Simulation summary

## A15 trivanadium silicide
B3LYP results
V spin moment: 0.08 μB